* Ag2In (R-3m): MACE-MPA-0 (machine-learned potential) formation energy 0.02 eV per atom
* B₃P₂Sb (Imm2): PBEsol formation energy -0.10 eV per atom
* γ-CuTi-type ZrAg: r²SCAN formation energy -0.13 eV per atom
* Pb₂CoTaO₆ (Fm3̄m), spin-unpolarized: r2SCAN+U formation energy -1.92 eV per atom
* LaTe2 (P-62m): PBE formation energy -1.24 eV per atom
* Fe₂IrO₆ (Pnn2): r2SCAN+U formation energy -1.22 eV per atom
* CuMnF₄ (I4/mcm): r2SCAN+U formation energy -2.40 eV per atom
* NaCu₃HfSe₄ (P4̄3m): HSE06 formation energy -0.86 eV per atom
* Zr(IO₃)₄ (P4/n): r2SCAN+rVV10 formation energy -0.95 eV per atom
* LiCoN (Pnma): r2SCAN+rVV10 formation energy -0.27 eV per atom
* Sn₄Sb₂Se (R3̄m): vdW-DF-cx formation energy -0.13 eV per atom
* BaAlGa (P-6m2): PBE+D3(BJ) formation energy -0.35 eV per atom
* ordered Sr₀.₅Ca₀.₅BrCl (R3m): PBE formation energy -2.29 eV per atom
* ZrTi₂Si₆ (Cmcm): r²SCAN formation energy -0.57 eV per atom
* CuHg2InSe4 (I-42m): r²SCAN formation energy -0.41 eV per atom
* SrPo₆Te₂ (P4/nmm): r²SCAN formation energy -0.43 eV per atom
* Rb2PdC2 (P-31m): r2SCAN+rVV10 formation energy -0.01 eV per atom
* Ta2AgAl5 (P4/mmm): PET-OMAD-S (machine-learned potential) formation energy -0.13 eV per atom
* Mn₃Ni₄Cu₂Ga₃ (Immm): r²SCAN formation energy -0.30 eV per atom
* RbSrSb (Pnma): HSE06+D3 formation energy -0.93 eV per atom
* Cs₄PbSbF₃ (P3m1): rev-vdW-DF2 formation energy -1.95 eV per atom
* RbOH·3H₂O (P1): r2SCAN+rVV10 formation energy -1.20 eV per atom
* Cs₃MnI₅ (I4/mcm): r2SCAN+U formation energy -1.51 eV per atom
* LiCr₂O₄ (C2/m): r²SCAN formation energy -2.30 eV per atom